Ra2LuReO6 (space group Fm-3m) by DFT-r2SCAN → states at Fermi level with spin-orbit coupling 0.34 per eV per atom
BiBrCl2 (space group Cm) by DFT-HSE06 → calculated band gap 3.8 eV
Li2MnCl4 (space group Imma) by r²SCAN+U → electrons per atom (filled shells, Mn 3d) 5.2, band centre from the valence band top (filled shells, Mn 3d) -2.67 eV, electrons per atom (filled shells, Cl 3p) 5.7, band centre from the valence band top (filled shells, Cl 3p) -2.21 eV
HfMnFe4 (space group F-43m) by DFT-r2SCAN → largest atomic moment 3.61 μB, magnetisation 1.67 T, size of the spin polarisation at Fermi level 3 %, lead of parallel spins over the best other order 131 meV per magnetic atom